Within r²SCAN, Sc₂SSe₂ (space group Immm, orthorhombic) (P = 1 GPa) is found to have a first-shell Sc bond distance (max.) of 2.697 Å and a volumetric strain of -1.795 %.